DFT results

When SiTe₂ (silicon ditelluride) in I4̄3m, cubic is calculated with r2SCAN, the volume of the unit cell (36 atoms) is 1557 Å³ and the volume per atom is 43.24 Å³. We ran optPBE-vdW on Sc₂MgGeO₆ in P6̄m2, hexagonal and found that its unit-cell volume (Z = 1) is 115.0 Å³.